When WAmSrNaO₆ [Cm, No. 8] is calculated with r²SCAN, the mean Bader atomic volume of sodium is 7.3 Å^3, the mean Bader atomic volume of strontium is 16.7 Å^3, the mean Bader atomic volume of americium is 18.5 Å^3, the mean Bader atomic volume of tungsten is 8.5 Å^3 and the mean Bader atomic volume of oxygen is 13.8 Å^3. We ran r2SCAN with spin–orbit coupling on electrons in α-BeH2 [Ibam] and found that its thermoelectric power at 900 K and a carrier density of 1e+18 cm⁻³ is -624 μV/K, its thermoelectric power at 900 K and a carrier density of 1e+19 cm⁻³ is -427 μV/K, its thermoelectric power at 900 K and a carrier density of 1e+20 cm⁻³ is -240 μV/K and its thermoelectric power at 900 K and a carrier density of 1e+21 cm⁻³ is -117 μV/K. We ran r2SCAN with spin–orbit coupling on SrCaZnN2 [I4mm] (remark: The undoped crystal's own electrons and holes change the coefficient by 10 μV/K or more up to 10¹⁸ per cm³ at 900 K, and the second set's often at heavier doping and lower temperature too. Those values hang on the gap, and on giving electrons and holes the same relaxation time. r2SCAN usually makes a gap too narrow. HSE06 gives these bands a gap of 1.68 eV) and found that its undoped electrical conductivity over relaxation time at 600 K is 0.00018 ×10¹⁸ per Ω m s and its undoped electrical conductivity over relaxation time at 900 K is 0.015 ×10¹⁸ per Ω m s. When Ag₃GeP₇ [P2₁/m, No. 11] is calculated with r²SCAN, the Ag rms displacement from equilibrium along a, ⟨u_a²⟩^(1/2), at 298 K is 0.104 Å, the √⟨u_b²⟩ of Ag at 298 K is 0.118 Å, the rms displacement of Ag along c at 298 K is 0.104 Å, the Ge rms displacement from equilibrium along a, ⟨u_a²⟩^(1/2), at 298 K is 0.089 Å, the √⟨u_b²⟩ of Ge at 298 K is 0.089 Å and the rms displacement of Ge along c at 298 K is 0.087 Å.